{"compound": "HfNbWAl9", "space_group": "Fmm2", "method": "DFT (r2SCAN)", "volume [Å³ per atom]": 16}